With r2SCAN, we obtain for GaRu₂B₂ (space group I4/mmm, tetragonal) an average atomic basin volume of ruthenium from Bader analysis of 14.6 Å3, an average atomic basin volume of gallium from Bader analysis of 11.3 Å3 and an average atomic basin volume of boron from Bader analysis of 6.7 Å3.
Calculations on the C_{N} defect in NbMg₂N₃ (space group C2/c, monoclinic) (Wyckoff site 8f, x = 0.16, y = 0.43, z = 0.07, optimal growth conditions for forming this defect) with r2SCAN with HSE06 band edges (remark: further charges may be stable) yield a midgap formation energy of 1.73 eV.
With HSE06, we obtain for BaAlSi4O3N5 (space group Cmc21) a high-frequency dielectric constant of 3.37, a real part of the refractive index of 1.84, a linear birefringence of 0.085, an electronic zero-frequency reflectivity R(0) of 0.087 and an optical polarizability of 19.0 Å³ per formula unit.
With PET-OMAD-S (machine-learned potential), we obtain for Sn₂CdPbTe₄ (space group P2/m, monoclinic) a modulus of rigidity (Hill average) of 19.36 GPa, an aggregate Young's modulus Y (VRH) of 50.58 GPa, a Poisson's ratio (Hill) of 0.306, a polycrystalline P-wave velocity of 3.092 km/s, a polycrystalline transverse sound velocity of 1.635 km/s and a Debye temperature derived from elastic moduli of 174.0 K.
With r2SCAN with HSE06 band edges, we obtain for the S_{As} defect in lanthanum diarsenide (LaAs₂) (space group Cc, monoclinic) (Wyckoff position 4a (0.2, 0.38, 0.1)) (remark: further charges may be stable) a (+/0) donor level above the valence band of 1.04 eV and a (+/0) donor level below the conduction band of 0.01 eV.
With HSE06, we obtain for ilmenite-type LN (space group R3̄, rhombohedral) (under biaxial strain of +1% in the (112̄0) plane) a lowest optical phonon frequency at Γ (imaginary shown as negative) of 137.2 cm^-1.
With r2SCAN, we obtain for Rb2LiIrF6 (space group Fm-3m) a Rb 4p orbital occupancy per atom of 6.0, a mean energy of the filled rubidium 4p states measured from the valence band edge of -9.60 eV, an Ir 5d orbital occupancy per atom of 7.0, a mean energy of the filled iridium 5d states measured from the valence band edge of -1.84 eV, a F 2p orbital occupancy per atom of 5.7 and a mean energy of the filled fluorine 2p states measured from the valence band edge of -4.71 eV.
Calculations on Y2O2Te (space group Fddd) with r2SCAN yield a mean Bader charge on yttrium atoms of 2.13 e, a mean Bader charge on oxygen atoms of -1.47 e and a mean Bader charge on tellurium atoms of -1.32 e.
With r2SCAN+U+rVV10, we obtain for V₂TlCl₈ (space group C2/m, monoclinic) a Tl-6s N(E_F) per eV per Tl atom of 0.046, a Tl-6p N(E_F) per eV per Tl atom of 0.073, a V-3d N(E_F) per eV per V atom of 1.65 and a Cl-3p N(E_F) per eV per Cl atom of 0.21.
With r2SCAN, we obtain for Ruddlesden-Popper Al₂La₂SrO₇ (T = 600 K) a frequency at 50% cumulative lattice thermal conductivity of 102 cm^-1 and a frequency at 90% cumulative lattice thermal conductivity of 461 cm^-1.
With r2SCAN+rVV10, we obtain for an amorphous solid of 10.0% Ga, 25.0% Ge, 65.0% Se by atoms (remark: a learned potential made the glass) an average Ga Born effective charge Z* of 2.33 e, an average Ge Born effective charge Z* of 2.34 e and an average Se Born effective charge Z* of -1.26 e.
Calculations on Sr2CaGa4 (space group Immm) with r2SCAN yield a calculated band gap of 0.0 eV.